Calculated properties

| compound | symmetry | method | remark | result |
|---|---|---|---|---|
| cobalt monogermanide (CoGe) | #62 | GGA-PBEsol | - | cell volume (Z = 4) 101.1 Å³ |
| CuBiO2 | #166 | MACE-MPA-0 (machine-learned potential) | - | conventional cell volume (hexagonal axes) 164.7 Å³; number of formula units Z 3; volume per atom 13.73 Å³ |
| Hf5Pd3 | P4/mmm | PET-OMat-S (machine-learned potential) | - | unit cell volume (8 atoms) 154.4 Å³ |
| CaSF6 | C2 | PET-MAD-S 1.6+D3(BJ) (machine-learned potential) | doubtful: it relaxed to a cell whose proportions differ from the given one's by over 8% | unit-cell volume (16 atoms) 212.5 Å³ |
| LiCu23Ta8Se32 | P-42m | r2SCANh | - | cell volume (Z = 1) 1485 Å³ |
| Ag2Cu7Sn2Bi | #156 | WC | - | unit-cell volume 187.4 Å³; number of formula units Z 1 |
| ZrCu2Cd | #225 | SevenNet-0 (machine-learned potential) | - | volume of the conventional unit cell 263.2 Å³; number of atoms in the cell 16; volume per atom 16.45 Å³ |
| indium bismuthide (InBi) | #194 | SevenNet-0 (machine-learned potential) | - | volume of the unit cell (4 atoms) 127.7 Å³ |
| YCoIrGe2 | #119 | r²SCAN | - | volume of the conventional unit cell 166.3 Å³; number of formula units Z 2; volume per atom 16.63 Å³ |
| SrSiN2 | #122 | WC | - | unit cell volume 209.3 Å³; number of formula units Z 4; volume per atom 13.08 Å³ |
| WMoSe4 | #164 | vdW-DF-cx | - | unit cell volume 246.4 Å³; number of formula units Z 2 |
| K4CdAsP | R3m | GGA-PBEsol | - | cell volume (hexagonal axes, Z = 3) 761.1 Å³; volume per atom 36.24 Å³ |
| Zn2STe | #115 | SevenNet-l3i5 (machine-learned potential) | - | unit cell volume 99.13 Å³; number of formula units Z 1; volume per atom 24.78 Å³ |
| ordered Sn0.25Ge0.125Si0.625 | #160 | PET-OMat-S (machine-learned potential) | - | volume of the unit cell (hexagonal axes) 583.5 Å³; number of atoms in the cell 24 |
| Ni4RhAl5 | P4/mmm | GGA-PBEsol | - | conventional cell volume (10 atoms) 120.4 Å³; volume per atom 12.04 Å³ |
| beryllium telluride (BeTe) | #136 | PET-OMat-S (machine-learned potential) | - | cell volume V 191.3 Å³; number of formula units Z 4 |
| La2Cu3Ge5 | #72 | r²SCAN | - | unit-cell volume (40 atoms) 750.8 Å³; volume per atom 18.77 Å³ |
| Pd5PtAg2 | P2/m | PET-OMAD-S (machine-learned potential) | - | volume of the unit cell 120.2 Å³; number of atoms in the cell 8; volume per atom 15.03 Å³ |
| Ta2NiAl3 | #194 | HSE | - | cell volume (Z = 2) 175.0 Å³; volume per atom 14.59 Å³ |
| Hf3Si3N8 | #5 | r²SCAN | - | unit cell volume (Z = 2) 324.7 Å³; volume per atom 11.60 Å³ |
| Th2C | #227 | r²SCAN | - | unit-cell volume (Z = 16) 1200 Å³ |
| Sn2Si7Ge | Cm | HSEsol | - | conventional cell volume (20 atoms) 450.1 Å³ |
| La2Ni2Ga | C2/c | PET-OMat-S (machine-learned potential) | - | volume of the unit cell (20 atoms) 415.0 Å³; volume per atom 20.75 Å³ |
| SrCaAg2F6 | #14 | r²SCAN | - | volume of the conventional unit cell 319.8 Å³; number of atoms in the cell 20 |